| formula | symmetry | case | theory | remark | surface energy γ [J m⁻²] |
|---|---|---|---|---|---|
| Na3Ca4(N3)3F8(100) surface | C2/m, No. 12 | - | r2SCAN meta-GGA | - | 0.1 |
| ordered Zr0.75Ti0.25N(100) surface | I4/mmm, No. 139 | 4.5 Å thick film | HSE06 hybrid DFT | doubtful: it includes the strain energy of another functional's geometry | 1.5 |
| BaLaNb2O3N3(011) surface | P1, No. 1 | - | r2SCAN meta-GGA | - | 1.3 |
| BPS4 | I222 | (011) surface, ending in S over S and BP | r²SCAN+rVV10 | - | 0.1 |